Q: What does r2SCAN meta-GGA give for Sr2PdPtGe6 (space group Amm2)?
A: The lowest zone-center optical phonon frequency (negative if imaginary) is 81.08 cm-1.

Q: What does HSE06 hybrid DFT give for RbAgSb2S4 (space group C2) (on the lattice of RbKSb2S4) (remark: doubtful: a control may not isolate what it is meant to, or may not be quite as described)?
A: The lowest zone-center optical phonon frequency (negative if imaginary) is -72.97 cm-1.